Simulation summary

Au2AgNiIn2 (space group C2) / PBEsol+DMFT / γ_el: 8.550 mJ/(mol K²)